First-principles data

Mg₂RhAs in Fm3̄m, cubic
functional: PBEsol
total spin moment: 0.00 μB per formula unit

BaTl2 in Imma
functional: r²SCAN
total spin moment: 0.00 μB per formula unit

MnSc₂TeO₈ in Cmmm, orthorhombic
functional: r²SCAN+U
total spin moment: 0.00 μB per formula unit

Mg3LaMn4O12 in Im-3
functional: PBE+U
remark: another spin order may be lower
total spin moment: 13.0 μB per formula unit

GdSb₅O₁₂ in R3̄m, rhombohedral
functional: r²SCAN
total spin moment: 7.00 μB per formula unit

TaNbV₁₆N₁₈ in Amm2, orthorhombic
functional: r²SCAN
total spin moment: 0.00 μB per formula unit

MnFe₄Si₃ in Amm2, orthorhombic
functional: r²SCAN
total spin moment: 10.85 μB per formula unit

VCo₂Ge in I4/mmm, tetragonal
functional: PBEsol
remark: another spin order may be lower
total spin moment: 2.79 μB per formula unit